Simulation summary

DFT-r2SCAN run on ordered Hf2.5Zr0.5C2 (C2/m) finished: relative spread of the superconducting gap Δk across the Fermi surface in r2SCAN = 56 %, r2SCAN superconducting coherence length in the clean limit = 10 nm, λL (clean limit, r2SCAN) = 107 nm, r2SCAN product λ⟨ω²⟩ of EPC constant and mean square phonon frequency = 1142 meV², logarithmic average phonon frequency ω_log in r2SCAN = 14.9 meV
DFT-r2SCAN run on AgScSe2 (P2_12_12_1), (100) surface, 4.0 Å thick film finished: conduction band minimum below the vacuum level = 3.95 eV
DFT-r2SCAN run on ordered Hf0.5Zr0.5O2 (Pc), Ta-Y pair (Ta_Hf–Y_Hf), ordered mixed crystal finished: metastable double acceptor level (-/2-) above Ev = 4.38 eV, metastable triple acceptor level (2-/3-) above Ev = 4.51 eV
r2SCAN+rVV10 with HSE06 band edges run on CuZn(110)/SrO(001) finished: Schottky barrier Φn = 2.74 eV
DFT-r2SCAN run on lanthanum yttriate (LaYO3) (C2) finished: energy above the convex hull = 29 meV per atom, energy of cohesion = 7.06 eV atom⁻¹, ρ_calc = 5.51 g/cm3
DFT-r2SCAN run on Au4LaPd8 (I4/mmm) finished: product of resistivity and electron mean free path along the least favourable axis = 20.2 ×10⁻¹⁶ Ω m²
MACE-MPA-0 (machine-learned potential) run on Ni5Re (Cmmm) finished: lowest q = 0 optical phonon frequency ν_opt (minus sign if imaginary) = 143.9 cm^-1
DFT-r2SCAN run on ordered Hf0.75Zr0.25Co2 (R3m) finished: spontaneous magnetization = 0.58 T, degree of spin polarisation at the Fermi energy = 14 %
DFT-HSE06 run on cassiterite (tin(IV) oxide), Al-In pair (Al_Sn–In_Sn) (remark: the host may rearrange around Al_Sn–In_Sn(+1)) finished: pair binding energy (energy cost of separating the pair) for Al_Sn^+ + In_Sn^0 → (Al_Sn-In_Sn)^+ = 1.09 eV
r2SCAN+rVV10 run on Ba3La3MgSe8 (R-3m) finished: free-carrier plasma frequency = 2.03 eV, square root of the mean-square Fermi velocity = 4.38 ×10⁵ m/s, interconnect figure of merit ρλ = 52.3 ×10⁻¹⁶ Ω m², minimum plasma frequency = 2.02 eV, plasma frequency along the direction where it is highest = 2.06 eV, ρ0λ along the best axis = 50.6 ×10⁻¹⁶ Ω m²
DFT-r2SCAN run on Ga4Pt3TiY2 (P-4m2) finished: C11 = 138 GPa, C12 = 110 GPa, C13 = 124 GPa, C33 = 173 GPa, C44 = 36.5 GPa, C66 = 43.9 GPa
DFT-PBEsol run on ordered Cs1.5Li1.5P (R-3m), keeping the Cs3Li3As2 lattice (remark: without LO-TO splitting) finished: highest phonon wavenumber at q = 0 (without LO–TO splitting) = 491 cm^-1
DFT-HSE06 run on Ca4Al6O13 (I-43m) finished: lowest q = 0 optical phonon frequency ν_opt (minus sign if imaginary) = 76.90 cm^-1
r2SCAN shifted to the HSE06 gap run on rubidium ruthenate(VI) (Rb2RuO4) (Pnma) finished: zero-frequency electronic refractive index = 1.84, high-frequency dielectric constant = 3.40, real refractive index (589 nm) = 1.92, double refraction at long wavelengths = 0.045, refractive-index anisotropy at 589 nm = 0.051, E_onset (direct absorption, α = 1/μm) = 2.72 eV
r2SCAN with HSE06 band edges run on Al7BN8 (Cm), substitutional Ta impurity at the Al site (Ta_Al), 4b position, fractional coordinates 0.34, 0.24, 0.17 finished: zero-phonon line (ZPL) for hole capture at q = +1 = 3.23 eV, mean energy of the phonons coupled to hole capture by a centre of charge +1 = 85 meV
DFT-r2SCAN run on N4Ta2Y (Cmcm) finished: Y 4d projected DOS at the Fermi level (states/eV per Y atom) = 0.026, Ta 5d projected DOS at the Fermi level (states/eV per Ta atom) = 0.40, N 2p projected DOS at the Fermi level (states/eV per N atom) = 0.062